First-principles data

- NbTe3 (space group Cmcm, orthorhombic): BEEF-vdW unit cell volume 446.1 Å³, number of atoms in the cell 16
- Al6As5Sb (space group Pmm2, orthorhombic): PBEsol unit cell volume 285.7 Å³, number of atoms in the cell 12
- MgSc4N4 (space group I4/mmm, tetragonal): r2SCAN unit cell volume (Z = 2) 224.3 Å³
- Z phase (TaCrN): HISS unit cell volume (Z = 2) 64.77 Å³
- Nb10V14GaSn7H2 (space group Cmmm, orthorhombic): PBEsol conventional cell volume 1040 Å³, number of atoms in the cell 68
- Pd2TeSe3 (space group P21): PBEsol unit cell volume 245.0 Å³, number of formula units Z 2
- Pd3In7 (space group Im-3m, cubic): PBEsol volume of the conventional unit cell (40 atoms) 840.0 Å³
- LaAsTe (space group Pnma, orthorhombic): PBEsol volume of the unit cell 329.6 Å³, number of formula units Z 4
- AgHg2BSe4 (space group I-4, tetragonal): r2SCAN+rVV10 unit cell volume 379.7 Å³, number of atoms in the cell 16
- yttrium(III) fluoride (space group P6_3/m, hexagonal): r2SCAN unit cell volume 106.7 Å³, number of formula units Z 2
- HP3-silicon(IV) sulfide: r2SCAN unit cell volume 268.3 Å³, number of formula units Z 4
- scheelite-type silver pertechnetate: r2SCAN unit cell volume (Z = 4) 324.7 Å³
- BeCr12GeO21 (space group R3, rhombohedral): HSE06 unit cell volume (hexagonal axes) 1995 Å³, number of atoms in the cell 210
- Rb2CrSe2 (space group Ibam): r2SCAN volume of the unit cell 664.2 Å³, number of formula units Z 4
- BaCo2O4 (space group P2_1/m, monoclinic): r2SCAN+U volume of the conventional unit cell (14 atoms) 172.6 Å³
- InGaAl2Sb4 (space group I-42m, tetragonal): HSE06+D3 unit cell volume 466.9 Å³, number of formula units Z 2, volume per atom 29.18 Å³
- SrLaNi4 (space group F-43m, cubic): r2SCAN volume of the conventional unit cell (Z = 4) 391.9 Å³
- ZnSnN2 (space group Ima2): r2SCAN conventional cell volume (16 atoms) 270.8 Å³, volume per atom 16.92 Å³
- CsScHgF6 (space group P312): SevenNet-0 (machine-learned potential) unit cell volume (Z = 1) 198.4 Å³, volume per atom 22.05 Å³
- RbInS2 (space group I-42d, tetragonal): MACE-MPA-0 (machine-learned potential) unit cell volume 506.6 Å³, number of formula units Z 4
- InGeAsS (space group P3m1, trigonal): rev-vdW-DF2 cell volume V 101.3 Å³, number of formula units Z 1, volume per atom 25.32 Å³
- Bi2OCl2F2 (space group C2/m): r2SCAN+rVV10 cell volume V (28 atoms) 501.8 Å³
- SrCaPd2Cd4Si2 (space group C2, monoclinic): r2SCAN volume of the conventional unit cell (20 atoms) 436.4 Å³
- rhombohedral diantimony triselenide (space group R-3m, rhombohedral): optB88-vdW cell volume (hexagonal axes, Z = 3) 415.5 Å³
- trinickel phosphide (space group I-4, tetragonal): r2SCAN+D3 cell volume V (Z = 8) 334.7 Å³, volume per atom 10.46 Å³
- CaAlPO (space group P6_3mc, hexagonal): PET-MAD-S 1.6+D3(BJ) (machine-learned potential) cell volume V 137.8 Å³, number of atoms in the cell 8
- Rb2HfBr4I2 (space group C2/m): r2SCAN unit cell volume (Z = 2) 687.1 Å³
- HoErReB6 (space group Pbam, orthorhombic): r2SCAN+rVV10 unit-cell volume 380.2 Å³, number of formula units Z 4, volume per atom 10.56 Å³
- Y2SiS (space group R-3m, rhombohedral): r2SCAN unit cell volume (hexagonal axes, Z = 3) 280.9 Å³, volume per atom 23.41 Å³
- boron monoarsenide (space group P4_2/mnm, tetragonal): SevenNet-l3i5 (machine-learned potential) unit-cell volume (8 atoms) 113.6 Å³, volume per atom 14.19 Å³
- AsGa2AlN4 (space group P-4m2, tetragonal): LDA cell volume V (Z = 1) 94.53 Å³
- C5H9N2O8Y (space group C222_1, orthorhombic): r2SCAN+rVV10 unit cell volume 1021 Å³, number of atoms in the cell 100